Calculated properties

According to HSE06, the point defect Tm$_{\mathrm{Li}}$ in Li$_4$TaNb$_3$O$_{12}$ (R3) (site 3a at 0 0 0.5) (remark: further charges may be stable) has an emission width at 300 K (hole capture at charge +1) of 0.55 eV.
According to LDA (VWN), SnO$_2$ (C2/m) has a calculated smallest direct gap of 1.792 eV. Experimentally, SnO2 (P42/mnm) has a band gap of 3.5 eV (approximate).
At the r2SCAN level, Ga$_{\mathrm{Hf}}$–La$_{\mathrm{Hf}}$ in ordered Hf$_{0.5}$Zr$_{0.5}$O$_2$ (Pc) (an ordered alloy) (remark: the host may rearrange around Ga_Hf–La_Hf(0)) shows a binding energy (positive if they attract) (Ga_Hf(0) + La_Hf(0) → Ga_Hf–La_Hf(0)) of 1.29 eV.
At the HISS level, YHfNi$_2$Al$_4$(010) (Amm2) (10.1 Å film) shows a density of states within about 0.2 eV of the Fermi level of 0.316 states/eV per atom.